Computed values

Sc$_3$CoSi$_2$ (space group Pnma) by DFT (r2SCAN) -> net moment per formula unit 0.17 μB